Calculated properties

Crystal  System  Method  Interstitial H donor level below the CBM (DD-RSH-CAM) [eV]  DD-RSH-CAM acceptor transition level of the defect relative to the valence band maximum [eV]  Distance of the deepest charge transition level from the closer band edge, calculated with DD-RSH-CAM [eV]  DD-RSH-CAM defect formation energy of the +1 hydrogen interstitial at the valence band edge (relative to gaseous H<sub>2</sub>) [eV]
gamma-P<sub>3</sub>N<sub>5</sub>  point defect H<sub>i</sub>  the study of a defect in DD-RSH-CAM (with r2SCAN+rVV10's lattice and size correction)  2.13  2.93  2.13  -1.02